TaY$_3$N$_4$ (space group Cmmm, orthorhombic)
functional: PBEsol
remark: without LO-TO splitting
top optical phonon: 593 cm⁻¹

Nd$_3$SbO$_7$ (space group Cmcm, orthorhombic)
functional: r2SCAN
remark: without LO-TO splitting
top optical phonon: 733 cm⁻¹

Ga$_2$In$_3$P$_4$Sb (space group Cm, monoclinic)
functional: MACE-MPA-0 (machine-learned potential)
remark: without LO-TO splitting
top optical phonon: 336 cm⁻¹

HfZnF$_6$ (space group Fm$\bar{3}$m, cubic)
functional: r2SCAN
remark: has imaginary modes; without LO-TO splitting
top optical phonon: 675 cm⁻¹

BeRbF$_3$ (space group P2$_1$2$_1$2$_1$, orthorhombic)
functional: r2SCAN
remark: without LO-TO splitting
top optical phonon: 944 cm⁻¹

LiScNiSi (space group F-43m), +2.4% biaxial strain in the (001) plane, other dimensions held
functional: PET-OMat-S (machine-learned potential)
remark: without LO-TO splitting
top optical phonon: 427 cm⁻¹

SrRbCl3 (space group Pnma)
functional: r²SCAN+rVV10
remark: without LO-TO splitting
top optical phonon: 240 cm⁻¹

Ag$_2$KCsO$_4$ (space group C2, monoclinic), -3% biaxial strain in the (001) plane
functional: r2SCAN
remark: without LO-TO splitting
top optical phonon: 596 cm⁻¹